Computed values

crystal & symmetry & theory & remark & result \\
\hline
ScPd intermetallic & Pm-3m, cubic & r²SCAN0 & - & conventional cell volume (2 atoms) 35.58 Å³; volume per atom 17.79 Å³ \\
cubic barium zirconate & - & GGA-PBEsol & - & unit cell volume 74.56 Å³; number of formula units Z 1 \\
SnGe & C2/m & r²SCAN & doubtful: it relaxed to a cell whose proportions differ from the given one's by over 8% & unit-cell volume 186.3 Å³; number of formula units Z 4 \\
ZnV2Se4 (zinc vanadium selenide) & C2/m, monoclinic & PET-OMAD-S (machine-learned potential) & - & unit-cell volume 249.5 Å³; number of atoms in the cell 14 \\
NiCu2Al5 & Pmm2 & EAM (force field) & doubtful: it relaxed to a cell whose proportions differ from the given one's by over 8% & unit cell volume 119.5 Å³; number of formula units Z 1 \\
Mn1 S6 Sb2 Tl3 & P-1, triclinic & r²SCAN & - & conventional cell volume (12 atoms) 300.8 Å³ \\
Sc3In2N5 (scandium indium nitride) & R-3m, rhombohedral & r²SCAN & - & unit cell volume (hexagonal axes) 356.2 Å³; number of formula units Z 3 \\
Na3TaNb2O9 (sodium tantalum niobium oxide) & Amm2, orthorhombic & MACE-MPA-0+D3(BJ) (machine-learned potential) & - & unit-cell volume (30 atoms) 381.4 Å³ \\
TlCuI3 (thallium copper iodide) & P6_3/mmc, hexagonal & SevenNet-l3i5 (machine-learned potential) & - & unit-cell volume (10 atoms) 342.5 Å³; volume per atom 34.25 Å³ \\
LiZrIrGe (lithium zirconium iridium germanide) & F-43m, cubic & MS2 & - & unit cell volume 240.6 Å³; number of atoms in the cell 16; volume per atom 15.04 Å³ \\
Ge2 S1 Te1 & Cm, monoclinic & PET-OMAD-S (machine-learned potential) & - & unit cell volume 184.4 Å³; number of formula units Z 2 \\
PtGe64 (platinum germanide) & R-3m, rhombohedral & GGA-PBEsol & - & volume of the unit cell (hexagonal axes) 4442 Å³; number of formula units Z 3 \\
LaAcAg2Sb4 (lanthanum actinium silver antimonide) & Cm, monoclinic & r²SCAN+rVV10 & - & unit cell volume (16 atoms) 437.8 Å³; volume per atom 27.36 Å³ \\
AlBiO4 (aluminum bismuth oxide) & Cmmm, orthorhombic & HSE & - & unit cell volume 132.3 Å³; number of atoms in the cell 12; volume per atom 11.03 Å³ \\
vanadium digermanide & I4/mmm, tetragonal & SCAN & - & unit cell volume (6 atoms) 85.93 Å³; volume per atom 14.32 Å³ \\
cubic perovskite CaNbO3 & Pm-3m & r²SCAN & - & unit cell volume (Z = 1) 63.86 Å³ \\
manganese aluminum & P4/mmm, tetragonal & PET-OMat-S (machine-learned potential) & - & cell volume V (2 atoms) 26.59 Å³ \\
rock salt gallium arsenide & - & GFN1-xTB (tight binding) & - & cell volume (Z = 4) 157.1 Å³ \\
Co3CdN (cobalt cadmium nitride) & Pm-3m, cubic & GGA-PBE & - & cell volume V (5 atoms) 57.28 Å³ \\
Zn2SeTe & R3m & Stillinger-Weber (force field) & - & cell volume V (hexagonal axes) 307.7 Å³; number of formula units Z 3 \\
AgBiO2 (silver bismuth oxide) & R-3m, rhombohedral & r²SCAN+SOC & - & unit-cell volume (hexagonal axes) 184.3 Å³; number of atoms in the cell 12 \\
LiIr intermetallic & P-6m2, hexagonal & GGA-PBE & - & volume of the unit cell 27.04 Å³; number of formula units Z 1 \\
Ag1 Al1 O8 Se2 & C2/m, monoclinic & MACE-MPA-0 (machine-learned potential) & - & volume of the unit cell 351.6 Å³; number of atoms in the cell 24 \\
K2Ge2Br4ICl & Pm & SevenNet-l3i5+D3(BJ) (machine-learned potential) & - & volume of the conventional unit cell 337.8 Å³; number of formula units Z 1; volume per atom 33.78 Å³ \\
AlB2-type hafnium diboride & - & MACE-MPA-0 (machine-learned potential) & - & conventional cell volume (3 atoms) 29.95 Å³ \\
Ru2CuAl3 & Cmmm & PET-OMat-S (machine-learned potential) & - & unit cell volume (Z = 2) 160.8 Å³; volume per atom 13.40 Å³ \\
Ti2TaVS8 & Cmm2 & MACE-MPA-0 (machine-learned potential) & - & unit-cell volume (Z = 2) 464.7 Å³ \\
LiYPdGe (lithium yttrium palladium germanide) & F-43m, cubic & GGA-PBEsol & - & unit cell volume 267.0 Å³; number of formula units Z 4; volume per atom 16.69 Å³ \\
IrPdGeSi & Pmn21 & GGA-PBEsol & - & cell volume V (Z = 2) 119.4 Å³ \\
Ta3In intermetallic & P4/mmm, tetragonal & PET-OMAD-S (machine-learned potential) & - & unit cell volume (Z = 1) 73.58 Å³ \\
Tl2CuI2Cl2 & I4/mmm & r²SCAN+rVV10 & - & unit-cell volume (14 atoms) 409.9 Å³ \\
HoNi5B2 (holmium nickel boride) & Immm, orthorhombic & r²SCAN+rVV10 & - & unit cell volume 173.1 Å³; number of formula units Z 2 \\